Computed values

intermetallic MoPdPt14 (space group #123) by DFT-r2SCAN → calculated band gap including spin-orbit coupling 0.00 eV
niobium oxide (Nb2O5) (space group #2) by DFT-HSE06 → calculated band gap including spin-orbit coupling 3.76 eV; vs experiment: Nb2O5 (phase not stated): band gap 3.4 eV (approximate)
Ag3Sn4Te8 (space group C2/m) by r2SCAN+rVV10 → calculated band gap including spin-orbit coupling 0.00 eV
HfFe4Ni15 (space group P4/mmm) by DFT-r2SCAN → calculated band gap including spin-orbit coupling 0.00 eV